O4RbTe2Ti5 (P4/mmm, tetragonal) / DFT-PBEsol / formation energy: -2.1 eV per atom
O4SbSc (Cmmm, orthorhombic) / DFT (r2SCAN) / elastic constant (C11): 482 GPa / elastic constant (C12): 15.9 GPa / elastic constant (C13): 155 GPa / elastic constant (C22): 326 GPa / elastic constant (C23): 107 GPa / elastic constant (C33): 427 GPa